Q: What does r2SCAN+rVV10 give for a-Al₀.₇₄Si₀.₁₈Ba₀.₀₈O₀.₈₇₄N₀.₄₅ (remark: a learned potential made the glass)?
A: The average Born effective charge of Al is 2.63 e, the average Born effective charge of Ba is 2.70 e, the average Born effective charge of N is -2.25 e, the average Born effective charge of O is -1.95 e and the average Born effective charge of Si is 3.04 e.

Q: What does r2SCAN + spin-orbit coupling give for hexagonal Ni₃RuIr₃ [P6₃/m, no. 176]?
A: The anisotropy field Ba is 14 T, the κ (magnetic hardness) is 5.09, the theoretical maximum energy product is 15 kJ/m³ and the spin part of the magnetisation is 0.27 T.